DFT results

According to DFT (PBEsol), orthorhombic Sn4SbAs2 (space group Fmm2) has an average volume per atom of 29.5 Å^3/atom.